Task: estimate the DFT-r2SCAN result for Ga16Ge15As8Te8 [#156].
Answer: total magnetic moment per formula unit 0.00 μB

Q: What does DFT-PBEsol give for MnAu4 [#87]?
A: The total magnetic moment per formula unit is 4.07 μB.

Task: estimate the DFT-r2SCAN result for Li3BN2 [#141].
Answer: total magnetic moment per formula unit 0.00 μB

Q: What does r2SCAN+U give for BaMo2F8 [#71]?
A: The total magnetic moment per formula unit is 0.00 μB.

Task: estimate the DFT-PBE result for VMnB2 [#38].
Answer: total magnetic moment per formula unit 1.46 μB

Task: estimate the LAK result for BaPbRu2O6 [Imm2] (remark: another spin order may be lower).
Answer: total magnetic moment per formula unit 4.03 μB

Task: estimate the DFT-PBEsol result for Ti3WO8 [#71] (remark: another spin order may be lower).
Answer: total magnetic moment per formula unit 0.88 μB

Task: estimate the r2SCAN+rVV10 result for Zn14As2S17 [#38].
Answer: total magnetic moment per formula unit 0.00 μB

Q: What does r2SCAN+rVV10 give for Ag3ScSb2S6 [#146]?
A: The total magnetic moment per formula unit is 0.00 μB.

Task: estimate the r2SCAN+rVV10 result for PdRuIr2Te8 [P21/m].
Answer: total magnetic moment per formula unit 0.00 μB

Task: estimate the r2SCAN+rVV10 result for GeSi2Se6 [#64].
Answer: total magnetic moment per formula unit 0.00 μB

Q: What does DFT-r2SCAN give for La3In2Al3O12 [#230]?
A: The total magnetic moment per formula unit is 0.00 μB.

Task: estimate the DFT-r2SCAN result for YSc3B8 [#191].
Answer: total magnetic moment per formula unit 0.00 μB

Task: estimate the r2SCAN+rVV10 result for OsAsS [#61].
Answer: total magnetic moment per formula unit 0.00 μB

Q: What does r2SCAN+rVV10 give for RbMnUSe3 [Cmcm]?
A: The total magnetic moment per formula unit is 2.00 μB.

Q: What does DFT-r2SCAN give for NbTeSCl2 [#8]?
A: The total magnetic moment per formula unit is 0.00 μB.